| Formula | Space group | Case | Method | Sommerfeld constant [mJ/(mol K²)] |
|---|---|---|---|---|
| HfTa2CrC3 | R3m, rhombohedral | - | PBEsol+DMFT | 18.060 |
| LaY2Co2B2O3 | I4/mmm, tetragonal | +1% biaxial strain in the (001) plane, other dimensions held | PBEsol+DMFT | 8.15 |
| Ni2VSi3 | P-4m2, tetragonal | - | PBEsol+DMFT | 14.460 |
| Hf4TiMo | Amm2, orthorhombic | - | PBEsol+DMFT | 17.700 |